Computed values

hexagonal Al$_3$OsSc$_3$Si$_2$ [#189] by DFT (r2SCAN) → total spin moment 0.00 μB per formula unit
rhombohedral CuK$_4$As$_2$ [#166] by DFT (PBEsol) (remark: doubtful) → total spin moment 0.95 μB per formula unit